First-principles data

## nickel disilicide (I4/mcm)
r2SCAN results
unit-cell volume: 146.1 Å³
number of atoms in the cell: 12

## WMoTi₂CN (Imm2)
rSCAN results
cell volume V (Z = 2): 150.2 Å³
volume per atom: 12.52 Å³